Computed values

Q: What does HSE06+SOC give for hole carriers in La4 O4 Se4 Ti1 (space group No. 12)?
A: The highest power factor over relaxation time (300 K) is 14 ×10¹⁰ W/(m K² s), the highest power factor over relaxation time (600 K) is 21 ×10¹⁰ W/(m K² s) and the highest power factor over relaxation time (900 K) is 24 ×10¹⁰ W/(m K² s).

Task: estimate the r²SCAN+rVV10 result for amorphous In18.9Si8.9W6.5O65.7 (remark: a learned potential made the glass).
Answer: density 5.687 g/cm³, Young's modulus 80.631 GPa, mean coordination of the cations 5.059, mean bond length 1.983 Å and formation energy -2.210 eV/atom

Task: estimate the DFT-r2SCAN result for Si at infinite dilution in Al4 Sr1 (space group No. 139) (remark: it replaces Al).
Answer: heat of solution at saturation 0.28 eV, change of volume -5.5 Å³ per solute atom and strongest binding with a neighbouring vacancy 0.46 eV

Q: What does DFT-r2SCAN give for Ga1 Ni1 Zr1 (space group No. 189)?
A: The absorption of a small sphere in water (400 to 700 nm) is 11 μm²/μm³ and the absorption of a small sphere in water (700 to 1350 nm) is 3.5 μm²/μm³.

Q: What does PBEsol+DMFT give for Ag2 Cd1 Te4 V1 (space group No. 121)?
A: The largest lasting moment of a d shell in the paramagnet is 1.429 μB, the largest instantaneous moment of a d shell is 2.242 μB and the mass enhancement of the quasiparticles is 2.429.

Q: What does DFT-r2SCAN give for Ga1 K1 O8 W2 (space group No. 164)?
A: The volume is 16.2 Å³ per atom.

Task: estimate the DFT-r2SCAN result for Co1 Mn2 Sn3(110) (space group No. 65) (top layer Sn, then MnCo and, on the other side, top layer MnSn, then Sn).
Answer: mean surface energy 0.92 J/m² and mean tensile surface stress averaged over directions 1.0 N/m

Task: estimate the DFT-r2SCAN result for Eu2GeS4 (space group P21).
Answer: density 4.88 g/cm³, energy above competing phases 5 meV/atom and cohesive energy 4.46 eV/atom
Measurements on it find a density of 4.889 g/cm³ (α, monoclinic, 298 K, calculated from X-ray cell).

Q: What does r²SCAN with HSE06 band edges give for a hydrogen interstitial defect in orthorhombic BaF2 (at the allowed chemical potentials that minimize its formation energy)?
A: The formation energy with Fermi level in mid gap is 1.46 eV.

Task: estimate the DFT-r2SCAN result for the (100) surface of MgSc6S8 (space group Fm-3m) (remark: on the ScS side of (100), with the saddle 0.31 eV below the gas).
Answer: barrier to splitting gaseous CO2 in r2SCAN 0.00 eV

Task: estimate the DFT-r2SCAN result for Gd3 N1 Se3 (space group No. 62).
Answer: electron mass (along b) 0.28 m_e, electron mass (along c) 1.2 m_e and electron mass (along a) 1.8 m_e

Q: What does r²SCAN+U give for Mg1 Mn4 O8 (space group No. 7)?
A: The Curie Weiss temperature is 33 K.